Computed values

When MoTe<sub>2</sub> (space group #194) is calculated with HSE06+D3, the cell volume is 141.3 Å³ and the number of atoms in the cell is 6. We ran r2SCAN on Sc<sub>2</sub>RuZn<sub>3</sub> (space group #166) and found that its cell volume V (hexagonal axes, 18 atoms) is 290.9 Å³.